Crystal & Space group & System & Theory & Remark & Result \\
\hline
PbZrO$_4$ & I4$_1$/a & Pb-site vacancy (V$_{\mathrm{Pb}}$) & r2SCAN with HSE06 band edges & - & (+/0) thermodynamic transition level above the valence band edge 1.77 eV; (+/0) thermodynamic transition level below the conduction band edge 1.20 eV; (0/-) thermodynamic transition level above the valence band edge 1.85 eV; (0/-) thermodynamic transition level below the conduction band edge 1.12 eV \\
SrCdB2O5 & P21/c & - & r2SCAN+U, scaled to measurement & - & r²SCAN+U emission energy E$_{em}$ of Mn²⁺ 1.89 eV \\
Mg$_2$CoZn$_2$Ag & C2/m & - & r2SCAN meta-GGA & - & lowest q = 0 optical phonon frequency ν$_{opt}$ (minus sign if imaginary) 70.18 cm⁻¹ \\
Rh2CuGe & P4/mmm & - & r2SCAN meta-GGA & - & plasma frequency ω$_p$ 3.70 eV; v$_F$,rms 3.55 ×10⁵ m/s; ρλ 14.4 ×10⁻¹⁶ Ω m²; minimum plasma frequency 3.42 eV; ħω_p (max) 4.21 eV; resistivity–mean free path product along the best axis 11.2 ×10⁻¹⁶ Ω m² \\
CrMnRuGe & F$\bar{4}$3m & - & r2SCAN meta-GGA & - & L* 75; a* coordinate in CIELAB color space -1; b* value 3; chroma in the CIE L*a*b* colour space 3 \\
LaMo$_2$Si$_2$N & I4/mmm & - & r2SCAN meta-GGA & - & V/N 16.9 Å³ per atom \\
CsSbS$_2$ & P2$_1$/c & - & r2SCAN with independent particles and HSE06's gap, at long wavelengths & - & IPA birefringence Δn(0) in the static limit 0.336; zero-frequency IPA refractive index n(0) 2.41 \\
La3AuGa2 & P4/mmm & -2.25% biaxial strain in the (001) plane, other dimensions held & r2SCAN meta-GGA & without LO-TO splitting & highest phonon wavenumber at q = 0 (without LO–TO splitting) 143 cm⁻¹ \\
La$_4$Zr$_3$O$_{12}$ & P$\bar{1}$ & - & r2SCAN meta-GGA & - & B$_0$ 149 GPa \\
ErPdPb & P$\bar{6}$2m & - & r2SCAN meta-GGA & - & electric field gradient V$_{zz}$ at Pb -21.4 ×10²¹ V/m²; quadrupole asymmetry parameter for lead 0.43 \\
ZnIr$_2$S$_4$ & Fd$\bar{3}$m & - & r2SCAN meta-GGA & - & computed spin-orbit-corrected direct band-gap energy 1.29 eV \\
P-4m2 AlInP2(100) [zincblende (110)] on Fm-3m Na2Se(111), fit 2 & - & - & r2SCAN+rVV10 with HSE06 band edges & - & VBO (film − the substrate) 0.808 eV; CBO (film − the substrate) 0.0472 eV \\